* HfSi₂P₄ (#160): r2SCAN total spin moment 0.00 μB per formula unit
* Y₂Sc₂O (#123): r2SCAN+rVV10 total spin moment 0.00 μB per formula unit
* SnMoN2 (Aem2): r2SCAN+rVV10 total spin moment 0.00 μB per formula unit
* Mo3Se3Cl (R-3): r2SCAN+rVV10 total spin moment 0.00 μB per formula unit
* BaThSb (I4/mmm): r2SCAN+rVV10 total spin moment 0.00 μB per formula unit
* K₂PtBr₆ (#14): r2SCAN+rVV10 total spin moment 0.00 μB per formula unit
* ScNi2Al10 (Cmcm): PBE total spin moment 0.00 μB per formula unit
* Tl₂HgBr₄ (#4): r2SCAN+rVV10 total spin moment 0.00 μB per formula unit
* Ta₄CN₃ (#221): r2SCAN total spin moment 0.00 μB per formula unit
* MnCoIr (#74): vdW-DF-cx (remark: not the ground state) total spin moment 5.08 μB per formula unit
* Mn₂RuSi (#216): r2SCAN total spin moment 0.00 μB per formula unit
* NbCo (#187): PBEsol (remark: another spin order may be lower) total spin moment 0.64 μB per formula unit
* LiInGe₃ (#82): r2SCAN+rVV10 total spin moment 0.00 μB per formula unit
* Ni₄AlSi₃ (#26): PBE total spin moment 0.00 μB per formula unit
* Chevrel-phase LaMo₆Se₈: r2SCAN (remark: the magnetic order is undecided) total spin moment 0.69 μB per formula unit
* K2PdO2 (Immm): r2SCAN+rVV10 total spin moment 0.00 μB per formula unit
* Ag2Ti2VO6(PO4) (P21): r2SCAN+rVV10 total spin moment 0.00 μB per formula unit
* Fe4Se5 (Cmcm): r2SCAN (remark: not the ground state; doubtful: it relaxed to a cell whose proportions differ from the given one's by over 8%) total spin moment 13.80 μB per formula unit
* DyLaRu₆BC₃ (#187): PBE (remark: another spin order may be lower) total spin moment 5.03 μB per formula unit
* SrTcO3 (Pm-3m): r2SCAN total spin moment 0.00 μB per formula unit
* ZrGe (#63): r2SCAN total spin moment 0.00 μB per formula unit
* RbRe₂O₆ (#227): RPBE total spin moment 2.20 μB per formula unit
* Rb₂MnVCl₆ (#225): PBE total spin moment 2.0 μB per formula unit
* Pa₂GeO₆ (#11): r2SCAN+rVV10 total spin moment 0.00 μB per formula unit